DFT results

cubic PdIn2 (space group Fm-3m, No. 225) by r²SCAN → volume of the unit cell 261.8 Å³, number of atoms in the cell 12
ilmenite CdSnO3 (space group R-3) by PET-OMAD-S+D3(BJ) (machine-learned potential) → unit cell volume (hexagonal axes, Z = 6) 382.9 Å³
K2Si4O9 (space group P63/m) by r²SCAN → volume of the conventional unit cell (30 atoms) 360.9 Å³
trigonal Re2WO9 (space group P-3m1, No. 164) by DFT-LDA (remark: doubtful) → volume of the conventional unit cell 159.9 Å³, number of atoms in the cell 12
La2Mn2O3Se2 (space group I4/mmm) by r²SCAN → unit cell volume (Z = 2) 323.5 Å³
rock-salt VN (space group Fm-3m) by GFN1-xTB (tight binding) → cell volume 66.42 Å³, number of formula units Z 4
Ti3InO (space group Cmcm) by r²SCAN → unit cell volume (20 atoms) 298.7 Å³
monoclinic Sc4Ge2Br3Cl (space group Cm, No. 8) by rev-vdW-DF2 → volume of the unit cell 483.4 Å³, number of formula units Z 2
Na3Cu2OsO6 (space group P-1) by r²SCAN → cell volume 131.0 Å³, number of formula units Z 1
Ga5NPAs3 (space group Cm) by HSE → cell volume 391.9 Å³, number of formula units Z 2
monoclinic BeCd2Te3 (space group Cc, No. 9) by HISS → cell volume (Z = 4) 718.5 Å³
Sc3InN4 (space group P4/mmm) by PET-MAD-S 1.6 (machine-learned potential) → volume of the unit cell 93.05 Å³, number of formula units Z 1